BaNiIn (space group C2/m)
functional: r2SCAN meta-GGA
average volume per atom: 28.0 Å³ per atom

orthorhombic CaCu2Al3 (space group Cmcm)
functional: r2SCAN meta-GGA
remark: metallic, and in good metals electrons carry most of the heat
bulk/shear modulus ratio: 1.56
v_l: 6.09 km s⁻¹
transverse speed of sound: 3.58 km s⁻¹
average speed of sound: 3.97 km s⁻¹
Debye temperature T_D: 455 K
glass limit of κ_lat: 1.1 W m⁻¹ K⁻¹

monoclinic Ba2GeSe4 (space group P2_1/m)
functional: DFT (PBEsol)
wavenumber of the lowest-lying optical phonon at the Brillouin zone centre (negative if imaginary): 25.73 cm-1

cubic Be4TeO7 (space group F-43m), holes
functional: HSE06 with spin–orbit coupling
Seebeck coefficient S at room temperature and doping concentration 1e+18 cm⁻³: 731 μV K⁻¹
Seebeck coefficient S at room temperature and doping concentration 1e+19 cm⁻³: 533 μV K⁻¹
Seebeck coefficient S at room temperature and doping concentration 1e+20 cm⁻³: 338 μV K⁻¹
Seebeck coefficient S at room temperature and doping concentration 1e+21 cm⁻³: 159 μV K⁻¹

YPd2Sn2 (space group P4/nmm)
functional: r2SCAN meta-GGA
spectral extent of optical hyperbolicity: 0.00 eV
avg. Im ε_inter for λ from 800 to 2500 nm: 23

orthorhombic BaCoP (space group Cmce)
functional: r2SCAN meta-GGA
K_0: 67 GPa

Ta3Ir5 (space group Cmmm), neutral Ta vacancy (next to 10 Ir and 2 Ta), 32-atom cell
functional: HISS
mean density of states in a window of roughly ±0.4 eV centred on E_F: 0.363 states/eV per atom

triclinic CuGaMoO5 (space group P-1)
functional: r2SCAN meta-GGA
total magnetic moment per atom: 0.00 μ_B/atom

tetragonal NbPd9Bi2 (space group P4/mmm)
functional: r2SCAN meta-GGA
Nb–Pd nearest-neighbor distance: 2.74 Å
distance between nearest palladium atoms: 2.74 Å
Pd–Bi nearest-neighbor distance: 2.84 Å

monoclinic YTa3O9 (space group P2_1/m)
functional: r2SCAN meta-GGA
high-frequency dielectric constant ε_∞ (r2SCAN): 4.85

melt-quenched amorphous Al2O3-P2O5-SiO2-B2O3 (19.8 mol% SiO2, 12.6 mol% P2O5 and 6.3 mol% B2O3, balance Al2O3)
functional: r2SCAN with HSE06's shift
remark: a learned potential made the glass
computed Tauc optical gap: 6.298 eV
optical constant n at 633 nm: 1.582

VxSn1−xO2 (x = 0.375) (space group P4_2/mnm), random mixed crystal
functional: r2SCAN+U
mean first-shell distance R for V–O pairs: 1.96 Å
mean first-shell distance R for Sn–O pairs: 2.05 Å

orthorhombic ordered PbSe0.5S1.5 (space group Fmm2)
functional: r2SCAN meta-GGA
average S nearest-neighbor distance: 2.133 Å

BaSn(BO3)2 (space group R-3)
functional: HSE06 hybrid DFT
phonon thermal conductivity in the direction of highest conductivity at room temperature from HSE06 Boltzmann transport calculations: 5.53 W m⁻¹ K⁻¹

Al2B4N5As (space group R3), Cd substituting for Al (site 2 of 2), 1 in 8
functional: HSE06 hybrid DFT
computed widest DOS gap near the Fermi level E_F: 3.262 eV
computed energy gap between occupied and unoccupied states: 0.829 eV
M_tot per cell: 1 μB
highest spin moment of any atom: 0.198 μB

melt-quenched amorphous SiO2-MgO-Al2O3 (36 mol% MgO and 16.3 mol% Al2O3, balance SiO2)
functional: r2SCAN+rVV10
remark: a learned potential made the glass
electronic dielectric constant: 2.52
static relative permittivity: 6.66

rhombohedral Rb4YAc3O8 (space group R-3m)
functional: r2SCAN shifted to the HSE06 gap with spin–orbit coupling
n_∞: 1.84
ion-clamped dielectric constant: 3.39
real refractive index (589 nm): 1.87
double refraction at long wavelengths: 0.063
birefringence at a wavelength of 589 nm: 0.069
Abbe number: 35

orthorhombic ScIr2Si4 (space group Pnma)
functional: r2SCAN meta-GGA
reflectivity (450 nm): 44 %
reflectivity (550 nm): 45 %
reflectivity (633 nm): 42 %
reflectivity (650 nm): 42 %

rhombohedral TlAcTe2 (space group R-3m)
functional: r2SCAN+rVV10
DOS effective mass m_d* of the conduction band: 1.6 mₑ
N_c at room temperature: 5.1e+19 cm^-3
gap to the next-higher conduction band: 0.80 eV
hole mass: 0.31 mₑ
hole density-of-states effective mass: 0.29 mₑ
effective density of states in the valence band at room temperature: 3.9e+18 cm^-3

monoclinic Mn3Cr3O8 (space group C2/m), at 600 K
functional: r2SCAN+U
a-axis κ_ph within one 100 nm crystallite: 6.2 W m⁻¹ K⁻¹
lattice thermal conductivity along the b axis within a single 100 nm grain: 6.7 W m⁻¹ K⁻¹
phonon thermal conductivity in the c direction inside one 100 nm grain: 6.8 W m⁻¹ K⁻¹

tetragonal Ag2BeSnTe4 (space group I-42m)
functional: r2SCAN+rVV10
real part of the dielectric constant at a wavelength of 633 nm: 9.5
imaginary dielectric function ε_2(633 nm): 3.1

C22H24CuN14O6 (space group P-1)
functional: r2SCAN+rVV10 shifted to the HSE06 gap
n_∞: 1.72
ion-clamped dielectric constant: 2.96
real refractive index (589 nm): 1.76
double refraction at long wavelengths: 0.326
birefringence at a wavelength of 589 nm: 0.361
Abbe number: 29

SrIn2N2 (space group P63/mmc)
functional: HSE06 with spin–orbit coupling
intrinsic Seebeck coefficient along the a axis at 600 K: -840 μV K⁻¹
intrinsic Seebeck coefficient along the a axis at 900 K: -572 μV K⁻¹
S_c (undoped, 600 K): -181 μV K⁻¹

rhombohedral Rb3Ce3GeS8 (space group R-3m)
functional: r2SCAN+rVV10
number of 4p electrons per rubidium atom in filled states: 6.0
occupied Rb 4p band center relative to the Fermi level: -11.18 eV
number of 5d electrons per cerium atom in filled states: 2.0
number of 4f electrons per cerium atom in filled states: 1.0
occupied Ce 4f band center relative to the Fermi level: -1.17 eV
number of 4s electrons per germanium atom in filled states: 1.9

monoclinic Cu2HfTe2S (space group C2/m), H interstitial, in the growth that favours it most
functional: r2SCAN with HSE06 band edges
defect formation energy with E_F halfway between the VBM and CBM: 1.97 eV

tetragonal Ba4Sr4Ca5 (space group I4/m)
functional: r2SCAN meta-GGA
remark: metallic, and in good metals electrons carry most of the heat
bulk/shear modulus ratio: 2.31
v_l: 2.70 km s⁻¹
transverse speed of sound: 1.42 km s⁻¹
average speed of sound: 1.58 km s⁻¹
Debye temperature T_D: 125 K
glass limit of κ_lat: 0.22 W m⁻¹ K⁻¹

tetragonal BaLaFeNbO6 (space group I-4)
functional: r2SCAN+U
ΔE_hull: 39 meV/atom
mass per unit volume: 6.44 g/cm^3

trigonal AcZnI (space group P-3m1)
functional: HSE06 hybrid DFT
computed monolayer bandgap E_g: 0.16 eV

LaMgHfAs3 (space group P21/m)
functional: r2SCAN meta-GGA
average volume per atom: 23.7 Å³ per atom

triclinic SnV3O8 (space group P1)
functional: r2SCAN+U
remark: without scattering by spins
lattice thermal conductivity along the a axis at room temperature from the Boltzmann transport equation with r2SCAN+U: 10.71 W m⁻¹ K⁻¹
lattice thermal conductivity along the b axis at room temperature (BTE, r2SCAN+U): 11.25 W m⁻¹ K⁻¹
c-axis lattice thermal conductivity at room temperature from the Boltzmann transport equation with r2SCAN+U: 8.47 W m⁻¹ K⁻¹
maximum directional κ_L at room temperature from the r2SCAN+U phonon Boltzmann transport equation: 11.32 W m⁻¹ K⁻¹
directionally averaged isotopically pure lattice thermal conductivity κ_lat at room temperature from the Boltzmann transport equation with r²SCAN+U: 10.25 W m⁻¹ K⁻¹

tetragonal Ag3InGa2Se6 (space group I-4)
functional: r2SCAN+rVV10
shear modulus: 13.6 GPa
E-modulus: 37.9 GPa
Poisson's coefficient ν: 0.39
mass per unit volume: 5.71 g/cm^3
bulk modulus (K): 56.5 GPa
universal elastic anisotropy index: 0.67

tetragonal VAu4 (space group I4/m), spins 120° spiral
functional: DFT-LDA
total magnetic moment per atom: 0.00 μ_B/atom
observed: VAu4 (I4/m): saturation moment per atom = 0.2 μB (approximate, one of several experimental values)